[r²SCAN+U] TlFeCr₂O₈ (space group C2/m): number of electrons in occupied 6s states per Tl atom = 1.9, centroid of the occupied Tl 6s PDOS (E_VBM = 0) = -1.70 eV, number of electrons in occupied 6p states per Tl atom = 0.4, centroid of the occupied Tl 6p PDOS (E_VBM = 0) = -2.74 eV, number of electrons in occupied 3d states per Fe atom = 5.6, centroid of the occupied Fe 3d PDOS (E_VBM = 0) = -5.61 eV
[DFT-r2SCAN] Sc₂Zr₂N₃ (space group C2/m): ħω_p = 3.0 eV, square root of the mean-square Fermi velocity = 0.40 ×10⁶ m/s, ω_log = 32 meV, Allen–Dynes root-mean-square phonon frequency ω_2 = 40 meV, λ⟨(ħω)²⟩ = 500 meV², phonon energy at which the cumulative electron-phonon coupling λ(ω) reaches half its total = 30 meV
[r²SCAN+U] Mn₇F₁₈ (space group P1̄): net magnetization = 0.96 T
[r²SCAN+rVV10 with HSE06 band edges] hexagonal molybdenum disulfide (0001)/orthorhombic copper antimony disulfide (001): valence band discontinuity ΔE_v (positive if higher in MoS₂) = -0.31 eV, conduction band discontinuity ΔE_c (positive if higher in MoS₂) = -0.50 eV
[DFT-r2SCAN] LaVO4 (space group Cmcm): magnetization M = 0.00 μB per atom
[r²SCAN+rVV10 with HSE06 band edges] wurtzite CdS (space group P63mc), interstitial S: ZPL (e⁻ capture at q = +1) = 1.57 eV, lattice reorganization energy λ (e⁻ capture, initial q = +1) = 0.46 eV, peak emission energy E_em for electron capture at charge +1 (if radiative) = 1.11 eV, luminescence band width at 300 K for capture of an electron by the defect with charge +1 = 0.39 eV
[DFT-r2SCAN] Th₃Tl₅ (space group Cmcm): N(E_F) = 0.53 per eV per atom
[r²SCAN with HSE06 band edges] largely disordered Ru3Pb on amorphous HfO2 with 2 O/nm² between them (remark: a learned potential made the glass; doubtful): hole Schottky barrier = 3.169 eV
[DFT-r2SCAN] YbAgF₄ (space group I4/mcm): in-plane (ab) hole effective mass = 21 m_0, hole effective mass along the c axis = 3.5 m_0
[DFT-r2SCAN] TiCrAlC (space group P6₃mc): ⟨V_Bader⟩(Ti) = 9.8 Å3, ⟨V_Bader⟩(Cr) = 11.3 Å3, ⟨V_Bader⟩(Al) = 17.9 Å3, ⟨V_Bader⟩(C) = 11.0 Å3
[HSE06 with spin–orbit coupling] interface of In₀.₅₆₂₅Al₀.₄₃₇₅As with In₀.₅Al₀.₃₁₂₅Ga₀.₁₈₇₅As on InP(001): conduction band discontinuity ΔE_c (positive if higher in In₀.₅Al₀.₃₁₂₅Ga₀.₁₈₇₅As) = -0.126 eV, valence band discontinuity ΔE_v (positive if higher in In₀.₅₆₂₅Al₀.₄₃₇₅As) = -0.0528 eV, calculated band gap of In₀.₅₆₂₅Al₀.₄₃₇₅As = 1.29 eV, calculated band gap of In₀.₅Al₀.₃₁₂₅Ga₀.₁₈₇₅As = 1.11 eV
[TASK] Al₃BSb₄ (space group R3m): DOS near E_F (about ±0.2 eV) = 0.019 states/eV per atom
[DFT-PBEsol] VGe2 (space group I4/mmm): lowest ω_opt(Γ) (< 0 if imaginary) = 172.7 cm-1
[DFT (LDA)] V₅Ir (space group Cmmm): formation enthalpy = -0.31 eV atom⁻¹
[DFT-r2SCAN] Y₀.₂₀₈La₁.₇₉₂O₃ (space group Ia3̄), disordered solid solution: mixing enthalpy ΔH_mix = 9.1 meV atom⁻¹, Ω (regular solution model) = 0.245 eV per shared site, theoretical density = 5.81 g/cm^3, relative volume deviation from Vegard's law = 0.0 %
[r²SCAN, from the optical spectrum] Ti₂GaC MAX phase (space group P6₃/mmc): Drude plasma energy ħω_p = 3.89 eV